| formula | symmetry | method | remark | result |
|---|---|---|---|---|
| CeC<sub>3</sub>O<sub>6</sub>H<sub>3</sub> | R3m | DFT (PBEsol) | - | cell volume V (hexagonal axes) 397.9 Å³; number of formula units Z 3; volume per atom 10.20 Å³ |
| BaCaSn<sub>2</sub>O<sub>6</sub> (barium calcium tin oxide) | P4/mmm | HSE06 hybrid DFT | - | cell volume V 134.8 Å³; number of atoms in the cell 10; volume per atom 13.48 Å³ |
| CuAgIn2Se2Te2 | P1 | HSE06 hybrid DFT | - | cell volume V (Z = 1) 234.5 Å³ |
| Cu2MgSiSe2S2 | Pmn21 | r2SCAN meta-GGA | - | cell volume V (16 atoms) 323.5 Å³ |
| Si2CGe | P-4m2 | DFT (PBEsol) | - | cell volume V 59.51 Å³; number of formula units Z 1; volume per atom 14.88 Å³ |
| Cd3 S1 Se1 Te1 | Imm2 | Stillinger-Weber (force field) | - | cell volume V 343.7 Å³; number of formula units Z 2 |
| Ni3Sn-type Sc<sub>3</sub>In | - | revPBE+D3 | - | cell volume V 175.5 Å³; number of formula units Z 2; volume per atom 21.94 Å³ |
| L12 ScIn<sub>3</sub> | - | DFT (PBE) | - | cell volume V (Z = 1) 93.48 Å³ |
| B20 RuSi | - | r2SCAN meta-GGA | - | cell volume V 104.2 Å³; number of formula units Z 4 |
| LaWN<sub>3</sub> (lanthanum tungsten nitride) | R3c | r2SCAN meta-GGA | - | cell volume V (hexagonal axes, Z = 6) 388.8 Å³; volume per atom 12.96 Å³ |
| Zr<sub>3</sub>TiFe<sub>4</sub>H<sub>4</sub> (zirconium titanium iron hydride) | Fmm2 | PET-OMat-S (machine-learned potential) | - | cell volume V 523.5 Å³; number of formula units Z 4; volume per atom 10.91 Å³ |
| sulvanite (Cu<sub>3</sub>VS<sub>4</sub>) | - | DFT (PBEsol) | - | cell volume V 150.8 Å³; number of atoms in the cell 8 |
| NbWSe<sub>4</sub> (niobium tungsten selenide) | Pmma | r²SCAN+D3(BJ) | - | cell volume V 254.8 Å³; number of atoms in the cell 12 |
| Cd2 K2 S1 Se2 | C2/m | DFT (PBEsol) | - | cell volume V 407.6 Å³; number of formula units Z 2; volume per atom 29.11 Å³ |
| YScLu4Ta2O14 | C2/m | DFT (PBEsol) | - | cell volume V (Z = 2) 544.9 Å³; volume per atom 12.38 Å³ |
| SnPtSe<sub>4</sub> (tin platinum selenide) | C2/m | PBE+D3(BJ) | - | cell volume V (12 atoms) 275.0 Å³ |
| Ga1 S1 Te1 | P2<sub>1</sub>/c | DFT (PBEsol) | - | cell volume V (Z = 4) 282.5 Å³ |
| Cr<sub>2</sub>MoNb<sub>2</sub>N<sub>5</sub> (chromium molybdenum niobium nitride) | P1 | DFT (PBEsol) | - | cell volume V (Z = 2) 191.4 Å³ |
| tetragonal ZrOS | P4/nmm | HSE06 hybrid DFT | - | cell volume V (Z = 2) 81.42 Å³; volume per atom 13.57 Å³ |
| TaNbAs<sub>4</sub> (tantalum niobium arsenide) | Cm | HISS+SOC | - | cell volume V 211.8 Å³; number of formula units Z 2 |
| Ge2 K2 O3 | I2<sub>1</sub>3 | r2SCAN meta-GGA | - | cell volume V (28 atoms) 513.8 Å³; volume per atom 18.35 Å³ |
| Sc3AlN | Pm-3m | DFT-LDA | - | cell volume V (5 atoms) 81.56 Å³ |
| C3 Ge2 Si3 | Cmm2 | DFT (PBE) | - | cell volume V (Z = 2) 217.1 Å³ |
| C4N5S3 | P-1 | r²SCAN+D3(BJ) | - | cell volume V 324.5 Å³; number of formula units Z 2 |
| P1 Te1 Y1 | P2<sub>1</sub>/m | r2SCAN meta-GGA | - | cell volume V 147.4 Å³; number of formula units Z 2 |
| Nb<sub>3</sub>MoRu<sub>5</sub>Co<sub>3</sub> intermetallic | Pmm2 | DFT-LDA | - | cell volume V 161.0 Å³; number of formula units Z 1 |
| Ba2 S4 Si1 | Ama2 | r2SCAN meta-GGA | - | cell volume V (Z = 4) 801.5 Å³ |
| ScAl<sub>3</sub>N<sub>4</sub> (scandium aluminum nitride) | P3m1 | DFT (PBEsol) | - | cell volume V 90.86 Å³; number of atoms in the cell 8 |
| InSe<sub>2</sub> (indium selenide) | C2/m | r²SCAN+rVV10 | - | cell volume V (Z = 4) 313.3 Å³ |
| Ba<sub>2</sub>AlTaO<sub>6</sub> (barium aluminum tantalum oxide) | P6<sub>3</sub>mc | HSE06 hybrid DFT | - | cell volume V (Z = 4) 518.0 Å³ |
| Ba<sub>2</sub>MgAl<sub>2</sub>O<sub>6</sub> (barium magnesium aluminum oxide) | R-3m | DFT (PBEsol) | - | cell volume V (hexagonal axes, Z = 3) 478.6 Å³ |
| Al16 Mo1 Ta2 Ti4 W1 | Pm | DFT (PBEsol) | doubtful: the cells may differ in a second way, such as a distortion that only some of them made, so their differences needn't come from the stated change | cell volume V 371.2 Å³; number of atoms in the cell 24 |